Simulation summary

Task: estimate the r²SCAN+rVV10 and r²SCAN result for SrYCuTe₃ (strontium yttrium copper telluride) (space group Cmcm).
Answer: Frohlich constant for electrons 1.33, Eb (electron polaron) 25 meV, polaronic electron mass 0.74 m₀, Fröhlich polaron coupling constant for holes 1.17, E_bind of the hole polaron 22 meV and hole polaron effective mass 0.61 m₀

Q: What does r²SCAN+rVV10 and r²SCAN give for AgMgGaSe3 (space group Cm)?
A: The Frohlich constant for electrons is 0.373, the Eb (electron polaron) is 12 meV, the polaronic electron mass is 0.16 m₀, the Fröhlich polaron coupling constant for holes is 1.07, the E_bind of the hole polaron is 35 meV and the hole polaron effective mass is 1.2 m₀.

Task: estimate the r2SCAN result for K₆CdO₄ (potassium cadmium oxide) (space group P6₃mc).
Answer: Frohlich constant for electrons 2.44, Eb (electron polaron) 111 meV, polaronic electron mass 0.70 m₀ and average LO phonon energy 44 meV

Task: estimate the r2SCAN result for Ba3Ge6O9N4 (space group P3).
Answer: Frohlich constant for electrons 2.35, Eb (electron polaron) 106 meV, polaronic electron mass 0.63 m₀, Fröhlich polaron coupling constant for holes 11.8 and average LO phonon energy 44 meV